With r²SCAN+SOC, we obtain for IrMnTe₄ (P2/m) a magnetic moment of 0.51 μB/atom.

Calculations on TiMn₃RuP₄ (Pnma) with r²SCAN+rVV10 yield a magnetic moment of 0.00 μB/atom.